Calculated properties

formula; space group; theory; result
WTa3; P4/mmm; PBE; conventional cell volume (4 atoms) 70.34 Å³
dehydrated dioptase (CuSiO3); -; r2SCAN+U; unit cell volume (hexagonal axes, Z = 18) 1405 Å³
PdAg; Pmmn; LDA; cell volume (4 atoms) 60.18 Å³
Mn5SiB2; I4/mcm; r2SCAN+rVV10; unit-cell volume (32 atoms) 321.3 Å³
Fe6PtMn; P4/mmm; PBEsol; "cell volume V 93.13 Å³; number of formula units Z 1"
InAl3Bi4; Cm; PBEsol; volume of the unit cell (16 atoms) 534.4 Å³
BiSbSe3; Pmn21; r2SCAN+rVV10; conventional cell volume (20 atoms) 563.6 Å³
PdSn5Ge12O36; C2; r2SCANh; volume of the unit cell (Z = 2) 1406 Å³
TaNb3N4; P-6m2; PBEsol; "volume of the unit cell 85.18 Å³; number of formula units Z 1"
Pd2InAl3; Fmm2; PET-OMat-S (machine-learned potential); "volume of the unit cell 422.2 Å³; number of formula units Z 4; volume per atom 17.59 Å³"
LiAuGa2; Fm-3m; PBEsol; unit cell volume (16 atoms) 251.5 Å³
InPS3; Immm; PBEsol; volume of the unit cell (20 atoms) 452.6 Å³
WTiAl10; P312; PBEsol; "volume of the unit cell 186.5 Å³; number of atoms in the cell 12"
V4TiC5; R-3m; PET-OMat-S (machine-learned potential); unit cell volume (hexagonal axes, Z = 3) 276.4 Å³
ZrPtNiZn; I-4m2; HSE06; cell volume (8 atoms) 123.1 Å³
BaSrZnB2O6; Cm; PBEsol; "cell volume 262.4 Å³; number of formula units Z 2"